Computed values

| Compound | Space group | Theory | Unit-cell volume (24 atoms) [Å³] |
|---|---|---|---|
| InGa<sub>2</sub>N<sub>3</sub> | Cm, monoclinic | DFT (PBE) | 315.8 |